DFT results

- Ca2MnPt4Ge3 (P-4m2): DFT (r2SCAN) electrons per atom (filled shells, Mn 3d) 5.5, band centre from the Fermi level (filled shells, Mn 3d) -3.37 eV, electrons per atom (filled shells, Pt 5d) 9.1, band centre from the Fermi level (filled shells, Pt 5d) -3.93 eV, electrons per atom (filled shells, Ge 4s) 1.5, band centre from the Fermi level (filled shells, Ge 4s) -9.33 eV
- YRhTeO6 (P-31c): DFT (r2SCAN) electrons per atom (filled shells, Te 5p) 1.2, band centre from the valence band top (filled shells, Te 5p) -6.72 eV, electrons per atom (filled shells, O 2p) 4.9, band centre from the valence band top (filled shells, O 2p) -3.88 eV
- FePd3Au (C2/c): DFT (r2SCAN) electrons per atom (filled shells, Fe 3d) 6.4, band centre from the Fermi level (filled shells, Fe 3d) -3.85 eV, electrons per atom (filled shells, Pd 4d) 9.4, band centre from the Fermi level (filled shells, Pd 4d) -2.70 eV, electrons per atom (filled shells, Au 5d) 9.7, band centre from the Fermi level (filled shells, Au 5d) -4.59 eV
- Sc4SnTe4 (C2/m): r²SCAN+rVV10 electrons per atom (filled shells, Sc 3d) 1.8, band centre from the Fermi level (filled shells, Sc 3d) -2.46 eV, electrons per atom (filled shells, Sn 5s) 1.5, band centre from the Fermi level (filled shells, Sn 5s) -7.38 eV, electrons per atom (filled shells, Sn 5p) 3.4, band centre from the Fermi level (filled shells, Sn 5p) -1.74 eV
- C12H18O2S (P-1): r²SCAN+rVV10 electrons per atom (filled shells, C 2p) 2.9, band centre from the valence band top (filled shells, C 2p) -4.90 eV, electrons per atom (filled shells, H 1s) 0.7, band centre from the valence band top (filled shells, H 1s) -5.36 eV, electrons per atom (filled shells, O 2p) 4.6, band centre from the valence band top (filled shells, O 2p) -4.05 eV
- K2BaHgF6 (P2_1/c): DFT (r2SCAN) electrons per atom (filled shells, K 3p) 6.0, band centre from the valence band top (filled shells, K 3p) -10.73 eV, electrons per atom (filled shells, Ba 5p) 5.9, band centre from the valence band top (filled shells, Ba 5p) -9.52 eV, electrons per atom (filled shells, Hg 5d) 9.9, band centre from the valence band top (filled shells, Hg 5d) -3.57 eV
- MoFe3 (Fm-3m): DFT (r2SCAN) electrons per atom (filled shells, Mo 4d) 5.4, band centre from the Fermi level (filled shells, Mo 4d) -2.88 eV, electrons per atom (filled shells, Fe 3d) 6.7, band centre from the Fermi level (filled shells, Fe 3d) -2.57 eV
- C12H16Br2N2Na2O7S2 (C2): r²SCAN+rVV10 electrons per atom (filled shells, C 2p) 2.9, band centre from the valence band top (filled shells, C 2p) -4.73 eV, electrons per atom (filled shells, O 2p) 4.9, band centre from the valence band top (filled shells, O 2p) -3.66 eV, electrons per atom (filled shells, N 2p) 3.8, band centre from the valence band top (filled shells, N 2p) -2.75 eV
- Na2PdF4 (P2_1/c): DFT (r2SCAN) electrons per atom (filled shells, Pd 4d) 8.4, band centre from the valence band top (filled shells, Pd 4d) -1.69 eV, electrons per atom (filled shells, F 2p) 5.7, band centre from the valence band top (filled shells, F 2p) -4.37 eV
- La5Al4Br4 (I4/mcm): r²SCAN+rVV10 electrons per atom (filled shells, Br 4p) 5.2, band centre from the Fermi level (filled shells, Br 4p) -5.79 eV
- WPd3Pt12 (P4/mmm): DFT (r2SCAN) electrons per atom (filled shells, W 5d) 4.7, band centre from the Fermi level (filled shells, W 5d) -4.12 eV, electrons per atom (filled shells, Pd 4d) 9.2, band centre from the Fermi level (filled shells, Pd 4d) -2.76 eV, electrons per atom (filled shells, Pt 5d) 8.9, band centre from the Fermi level (filled shells, Pt 5d) -3.52 eV
- HfZnGa6 (P4/mmm): DFT (r2SCAN) electrons per atom (filled shells, Hf 5d) 3.3, band centre from the Fermi level (filled shells, Hf 5d) -2.47 eV, electrons per atom (filled shells, Zn 3d) 10, band centre from the Fermi level (filled shells, Zn 3d) -7.76 eV, electrons per atom (filled shells, Ga 4s) 1.1, band centre from the Fermi level (filled shells, Ga 4s) -6.04 eV